Q: What does DFT (PBEsol) give for infinite-layer CaCuO2?
A: The volume of the conventional unit cell (Z = 1) is 45.90 Å³.

Task: estimate the optPBE-vdW result for silver bismuth selenide (R3m).
Answer: unit cell volume (hexagonal axes, Z = 3) 386.2 Å³ and volume per atom 32.18 Å³

Q: What does DFT (r2SCAN) give for Li2SiS3 (Cc)?
A: The unit cell volume (24 atoms) is 467.1 Å³ and the volume per atom is 19.46 Å³.

Q: What does DFT (PBEsol) give for CoPt2CuAl8 (Cmmm)?
A: The unit cell volume is 396.3 Å³ and the number of formula units Z is 2.

Task: estimate the r²SCAN+U result for NiSc2O5 (C2/c).
Answer: unit cell volume (32 atoms) 324.2 Å³ and volume per atom 10.13 Å³

Task: estimate the DFT (r2SCAN) result for Hf5Al4 (P63/mcm).
Answer: volume of the unit cell (18 atoms) 343.9 Å³

Q: What does DFT (r2SCAN) give for B2 YIn (Pm-3m)?
A: The cell volume V (Z = 1) is 52.94 Å³.

Task: estimate the DFT (r2SCAN) result for K4ZnO3 (Aea2).
Answer: volume of the unit cell (32 atoms) 681.9 Å³ and volume per atom 21.31 Å³

Task: estimate the hybrid DFT (HSE06) result for InNbMoTe4 (Pbcm).
Answer: volume of the unit cell (28 atoms) 817.9 Å³

Q: What does PET-OMat-S (machine-learned potential) give for NiCu3 (Cmmm)?
A: The unit cell volume is 91.75 Å³ and the number of atoms in the cell is 8.

Task: estimate the DFT (r2SCAN) result for GeSi (P-3m1).
Answer: conventional cell volume 85.48 Å³, number of formula units Z 2 and volume per atom 21.37 Å³

Q: What does MACE-MPA-0 (machine-learned potential) give for Sc2Hf3C4P (R3m)?
A: The cell volume (hexagonal axes, Z = 3) is 411.2 Å³.

Task: estimate the DFT (PBEsol) result for AgCu2Al (F-43m).
Answer: conventional cell volume (16 atoms) 215.7 Å³

Task: estimate the vdW-DF3-opt1 result for Ba2Al2Se5 (P-3m1).
Answer: unit cell volume 270.9 Å³ and number of formula units Z 1

Q: What does DFT (r2SCAN) give for ReFe16Al34 (I4/m)?
A: The unit cell volume (Z = 2) is 1303 Å³.

Q: What does DFT (PBEsol) give for NaZrAl4 (Pm)?
A: The unit cell volume is 113.8 Å³ and the number of atoms in the cell is 6.

Task: estimate the PET-MAD-S 1.6 (machine-learned potential) result for MgO (P42/mnm).
Answer: cell volume 98.92 Å³ and number of formula units Z 4

Task: estimate the DFT (PBEsol) result for YSc4N5 (R-3m).
Answer: unit cell volume (hexagonal axes) 353.7 Å³ and number of atoms in the cell 30

Task: estimate the DFT (PBEsol) result for Mg5SSe4 (I4/mmm).
Answer: unit cell volume 393.6 Å³, number of formula units Z 2 and volume per atom 19.68 Å³

Q: What does r²SCAN+U give for Bi2MgMnO6 (R3)?
A: The unit cell volume (hexagonal axes, Z = 3) is 358.8 Å³ and the volume per atom is 11.96 Å³.

Q: What does DFT (PBEsol) give for Cu4Zn2Ge2SeS3Te4 (Cm)?
A: The unit cell volume is 724.6 Å³ and the number of atoms in the cell is 32.

Q: What does DFT (r2SCAN) give for KNa2Cu2AgP2 (P2/c)?
A: The volume of the unit cell (Z = 2) is 329.6 Å³.

Q: What does r²SCAN+rVV10 give for BaSb2 (P21/m)?
A: The unit cell volume is 635.0 Å³ and the number of formula units Z is 6.

Q: What does Stillinger-Weber (force field) give for Hg3S2Se (P3m1)?
A: The unit-cell volume is 156.4 Å³, the number of atoms in the cell is 6 and the volume per atom is 26.07 Å³.

Task: estimate the PBE+D3(BJ) result for Cs2Pb2Cl3I3 (P-4m2).
Answer: unit cell volume (10 atoms) 443.2 Å³

Task: estimate the r²SCAN+SOC result for Mg2PtPd (Cmmm).
Answer: volume of the conventional unit cell 124.0 Å³, number of atoms in the cell 8 and volume per atom 15.50 Å³

Q: What does SevenNet-l3i5 (machine-learned potential) give for In3PSb2 (Pmm2)?
A: The unit-cell volume is 395.7 Å³ and the number of atoms in the cell is 12.

Q: What does DFT (PBE) give for ordered Cd0.5Zn0.5O (P-4m2)?
A: The unit cell volume (4 atoms) is 57.71 Å³.

Task: estimate the hybrid DFT (HSE06) result for V5NiGe4 (Pm).
Answer: unit cell volume 149.5 Å³ and number of formula units Z 1

Task: estimate the DFT (LDA) result for Ga3AlSb4 (Amm2).
Answer: volume of the conventional unit cell (16 atoms) 448.7 Å³

Task: estimate the PET-MAD-S 1.6 (machine-learned potential) result for In4GaP4Bi (R3m).
Answer: conventional cell volume (hexagonal axes, 30 atoms) 800.7 Å³

Q: What does PBE+D3(BJ) give for NbMoW2Te8 (Pm)?
A: The unit cell volume (12 atoms) is 294.5 Å³ and the volume per atom is 24.54 Å³.